Formula & Space group & Theory & Remark & Result \\
\hline
PtPdSi2 & Pm & PET-OMat-S (machine-learned potential) & - & unit cell volume (Z = 4) 243.4 Å³ \\
AlCu₆Li & P-6m2 & DFT (r2SCAN) & - & unit cell volume 94.64 Å³; number of formula units Z 1; volume per atom 11.83 Å³ \\
Ni₂SiO₅ & P-1 & r2SCAN+U & - & volume of the conventional unit cell (80 atoms) 917.6 Å³; volume per atom 11.47 Å³ \\
InGaPAs & R3m & DFT-PBEsol & - & conventional cell volume (hexagonal axes) 576.7 Å³; number of atoms in the cell 24 \\
zirconium silicon selenide & P4/nmm & DFT-PBEsol & - & conventional cell volume 107.9 Å³; number of formula units Z 2 \\
MoTiSe₄ & P-3m1 & GFN1-xTB (tight binding) & doubtful: it relaxed to a cell whose proportions differ from the given one's by over 8% & unit cell volume 238.2 Å³; number of atoms in the cell 12 \\
ZrEu₄N₄ & C2/c & DFT (r2SCAN) & - & conventional cell volume 623.2 Å³; number of formula units Z 4 \\
Pd₅Ru & P-62m & DFT (LDA) & - & unit cell volume (Z = 1) 84.28 Å³; volume per atom 14.05 Å³ \\
SrAs₂S₄ & P1 & MS-PBEl & - & unit cell volume 197.5 Å³; number of formula units Z 1 \\
Cu₅In₃O₄ & C2 & DFT-PBEsol & - & volume of the conventional unit cell (Z = 2) 387.5 Å³; volume per atom 16.15 Å³ \\
MoHfN₂ & P-3m1 & PBEsol+SOC & - & cell volume 42.66 Å³; number of formula units Z 1; volume per atom 10.67 Å³ \\
ZnCd₅S₅Te & Cm & PET-OMat-S (machine-learned potential) & - & unit cell volume (Z = 2) 582.7 Å³ \\
LaLu3O6 & Cm & r2SCAN+D4 & - & cell volume V 273.8 Å³; number of atoms in the cell 20 \\
O3-RhNaO₂ & - & CHGNet 0.3.0 (machine-learned potential) & - & unit-cell volume (hexagonal axes, 12 atoms) 134.2 Å³ \\
IrZnAl2 & P4/mmm & r2SCAN+rVV10 & - & unit cell volume 57.16 Å³; number of atoms in the cell 4 \\
Ag₄Au₃Mg₂ & C2/m & DFT (r2SCAN) & - & volume of the conventional unit cell 312.1 Å³; number of formula units Z 2; volume per atom 17.34 Å³ \\
AuMoTi₂ & Ama2 & BEEF-vdW & - & unit cell volume (Z = 4) 264.3 Å³ \\
stannite CZTSe & - & rev-vdW-DF2 & - & conventional cell volume (16 atoms) 376.0 Å³ \\
half-Heusler VRuSb & F-43m & DFT-PBEsol & - & cell volume V (12 atoms) 213.0 Å³ \\
KEu2GaP2 & Ibam & PBE+U & - & unit cell volume 652.3 Å³; number of formula units Z 4 \\
Tl₃Sm & Pm-3m & DFT (r2SCAN) & - & cell volume V (4 atoms) 113.8 Å³; volume per atom 28.46 Å³ \\
LaGdO3 & P3m1 & MACE-MPA-0 (machine-learned potential) & - & unit cell volume (Z = 1) 77.57 Å³ \\
SnZrS₄ & P-4m2 & SevenNet-l3i5 (machine-learned potential) & - & cell volume V 131.4 Å³; number of formula units Z 1 \\
CoCd₂Cs₃F₉ & Amm2 & PBE+U & - & unit cell volume 540.3 Å³; number of formula units Z 2 \\
LiYO2 & R-3m & DFT (r2SCAN) & - & unit cell volume (hexagonal axes) 146.4 Å³; number of atoms in the cell 12; volume per atom 12.20 Å³ \\
CoBiYS₅ & Pmc2₁ & r2SCAN+rVV10 & - & unit cell volume (16 atoms) 305.0 Å³ \\
PdLaP & F-43m & DFT (r2SCAN) & - & volume of the conventional unit cell (12 atoms) 275.1 Å³; volume per atom 22.93 Å³ \\
Sr2SiO4 & Imma & DFT (r2SCAN) & - & unit cell volume (Z = 8) 805.3 Å³ \\
Sr2ZnGe3(PO4)6 & P1 & DFT (r2SCAN) & - & cell volume (36 atoms) 441.7 Å³ \\
Nb7W6O30 & P3 & DFT (r2SCAN) & - & unit cell volume (43 atoms) 565.3 Å³ \\
ilmenite-type magnesium metagermanate & - & rigid-ion Morse (force field) & - & unit-cell volume (hexagonal axes) 297.8 Å³; number of atoms in the cell 30 \\
CsKH₆SnO₆ & R3 & DFT-PBE & - & unit cell volume (hexagonal axes, 45 atoms) 553.9 Å³ \\